Simulation summary

At the HSE06 level, SnCd3STe3 (P3m1) shows a calculated smallest direct gap of 1.781 eV. At the PBE0 level, CsSbCl₆ (#166) shows a calculated smallest direct gap of 4.028 eV. At the HISS level, InGa₅BAs₇ (#160) (+1.5% axial strain in the [0001] direction) shows a calculated smallest direct gap of 0.403 eV, a strain-induced change in total energy of 2.566 meV per atom and a longitudinal stress in uniaxial tension (+) or compression (−) of 2.501 GPa. According to AM05, MgZnS2 (R3m) (-3% biaxial strain in the (0001) plane) has a calculated smallest direct gap of 2.530 eV. At the DD-r²SCANH level, AlHfTaO₆ (#102) shows a calculated smallest direct gap of 5.347 eV. At the HSE06 level, Hf₂TiGeO₈ (#21) shows a calculated smallest direct gap of 4.704 eV. At the HSE06+D3(BJ) level, C₅H₃ClN₂O₂ (#1) shows a calculated smallest direct gap of 4.028 eV. According to r²SCAN, CdMg₃STe₃ (#160) has a calculated smallest direct gap of 2.154 eV. At the PBEsol level, LiVPtZn (#216) (remark: doubtful: the gap is so narrow that the bands may be crossed or inverted) shows a calculated smallest direct gap of 0.469 eV. At the GW (G0W0@HSE06) level, Cu₄AlGa₃O₈ (#1) shows a calculated smallest direct gap of 1.921 eV. According to B3LYP, CdGa₄As₄Se (#8) has a calculated smallest direct gap of 1.338 eV. According to HSE06+D3(BJ), Hf₃TiS₅Se₃ (#156) has a calculated smallest direct gap of 0.774 eV.